DFT results

BaAu₂In₂ (space group C2/m); r2SCAN; unscreened free-electron (Drude) plasma energy 4.80 eV; minimum unscreened ħω_p over polarizations 4.46 eV; lowest bulk plasmon energy 9.71 eV; localised surface plasmon Q factor (−ε1/ε2) for 633 nm light 0.77; percentage of solar radiation absorbed by an opaque slab 35 %; visible transmittance T_vis at a film thickness of 10 nm 34 %
Ta₅NbC₄ (space group C2/m); r2SCAN; unscreened free-electron (Drude) plasma energy 3.38 eV; minimum unscreened ħω_p over polarizations 2.52 eV; lowest bulk plasmon energy 23.12 eV; percentage of solar radiation absorbed by an opaque slab 45 %; visible transmittance T_vis at a film thickness of 10 nm 21 %; width of the photon-energy range with hyperbolic dispersion 0.00 eV
Sc₂PdGa₉ (space group P4/mmm); r2SCAN; unscreened free-electron (Drude) plasma energy 5.04 eV; minimum unscreened ħω_p over polarizations 4.33 eV; lowest bulk plasmon energy 14.35 eV; localised surface plasmon Q factor (−ε1/ε2) for 633 nm light 0.39; percentage of solar radiation absorbed by an opaque slab 29 %; visible transmittance T_vis at a film thickness of 10 nm 12 %
CaAu₃Zn₂ (space group Cmcm); r2SCAN; unscreened free-electron (Drude) plasma energy 4.71 eV; minimum unscreened ħω_p over polarizations 3.79 eV; lowest bulk plasmon energy 8.01 eV; localised surface plasmon Q factor (−ε1/ε2) for 633 nm light 0.79; percentage of solar radiation absorbed by an opaque slab 31 %; visible transmittance T_vis at a film thickness of 10 nm 27 %
Y4PtSn8 (space group Pmm2); r2SCAN; unscreened free-electron (Drude) plasma energy 3.79 eV; minimum unscreened ħω_p over polarizations 2.17 eV; lowest bulk plasmon energy 13.66 eV; percentage of solar radiation absorbed by an opaque slab 41 %; visible transmittance T_vis at a film thickness of 10 nm 22 %; width of the photon-energy range with hyperbolic dispersion 0.00 eV
SrMg₂Si₂ (space group P2₁/m); r2SCAN; unscreened free-electron (Drude) plasma energy 2.30 eV; minimum unscreened ħω_p over polarizations 0.63 eV; lowest bulk plasmon energy 12.77 eV; percentage of solar radiation absorbed by an opaque slab 53 %; visible transmittance T_vis at a film thickness of 10 nm 22 %; width of the photon-energy range with hyperbolic dispersion 0.31 eV
Y₂Pd₃P (space group Fmmm); r2SCAN; unscreened free-electron (Drude) plasma energy 2.55 eV; minimum unscreened ħω_p over polarizations 1.00 eV; lowest bulk plasmon energy 12.09 eV; localised surface plasmon Q factor (−ε1/ε2) for 633 nm light 0.23; percentage of solar radiation absorbed by an opaque slab 42 %; visible transmittance T_vis at a film thickness of 10 nm 29 %
Zr₈In (space group I4/mmm); r2SCAN; unscreened free-electron (Drude) plasma energy 2.82 eV; minimum unscreened ħω_p over polarizations 2.66 eV; lowest bulk plasmon energy 15.96 eV; localised surface plasmon Q factor (−ε1/ε2) for 633 nm light 0.26; percentage of solar radiation absorbed by an opaque slab 37 %; visible transmittance T_vis at a film thickness of 10 nm 24 %
HfIr3Al2 (space group P4/mmm); r2SCAN; unscreened free-electron (Drude) plasma energy 5.90 eV; minimum unscreened ħω_p over polarizations 5.64 eV; lowest bulk plasmon energy 23.39 eV; percentage of solar radiation absorbed by an opaque slab 47 %; visible transmittance T_vis at a film thickness of 10 nm 25 %; width of the photon-energy range with hyperbolic dispersion 0.00 eV
Ca2LaRh9 (space group R-3m); r2SCAN; unscreened free-electron (Drude) plasma energy 3.44 eV; minimum unscreened ħω_p over polarizations 2.52 eV; lowest bulk plasmon energy 10.00 eV; localised surface plasmon Q factor (−ε1/ε2) for 633 nm light 0.46; percentage of solar radiation absorbed by an opaque slab 31 %; visible transmittance T_vis at a film thickness of 10 nm 17 %
Sr₂In₃Ge₂ (space group C2/m); r2SCAN; unscreened free-electron (Drude) plasma energy 4.15 eV; minimum unscreened ħω_p over polarizations 3.72 eV; lowest bulk plasmon energy 12.06 eV; localised surface plasmon Q factor (−ε1/ε2) for 633 nm light 0.27; percentage of solar radiation absorbed by an opaque slab 35 %; visible transmittance T_vis at a film thickness of 10 nm 21 %
Mg₃Pt₂In (space group Fd3̄m); r2SCAN; unscreened free-electron (Drude) plasma energy 3.37 eV; lowest bulk plasmon energy 12.68 eV; localised surface plasmon Q factor (−ε1/ε2) for 633 nm light 0.48; percentage of solar radiation absorbed by an opaque slab 34 %; visible transmittance T_vis at a film thickness of 10 nm 24 %; average interband contribution to Im(ε) in the 800–2500 nm range 46
TiMnCo2 (space group P4/mmm); r2SCAN; unscreened free-electron (Drude) plasma energy 3.43 eV; minimum unscreened ħω_p over polarizations 2.94 eV; lowest bulk plasmon energy 15.72 eV; percentage of solar radiation absorbed by an opaque slab 46 %; visible transmittance T_vis at a film thickness of 10 nm 13 %; width of the photon-energy range with hyperbolic dispersion 0.00 eV
Rh5Be6Zn (space group Immm); r2SCAN; unscreened free-electron (Drude) plasma energy 5.09 eV; minimum unscreened ħω_p over polarizations 4.58 eV; lowest bulk plasmon energy 22.56 eV; percentage of solar radiation absorbed by an opaque slab 40 %; visible transmittance T_vis at a film thickness of 10 nm 25 %; width of the photon-energy range with hyperbolic dispersion 0.00 eV
BaMgNiGa2 (space group P4/mmm); r2SCAN; unscreened free-electron (Drude) plasma energy 2.87 eV; minimum unscreened ħω_p over polarizations 2.64 eV; lowest bulk plasmon energy 11.44 eV; percentage of solar radiation absorbed by an opaque slab 46 %; visible transmittance T_vis at a film thickness of 10 nm 18 %; width of the photon-energy range with hyperbolic dispersion 0.00 eV
KTh₂Se₆ (space group Immm); r²SCAN+rVV10; unscreened free-electron (Drude) plasma energy 3.97 eV; minimum unscreened ħω_p over polarizations 0.16 eV; lowest bulk plasmon energy 14.71 eV; interband transition threshold 1.49 eV; percentage of solar radiation absorbed by an opaque slab 63 %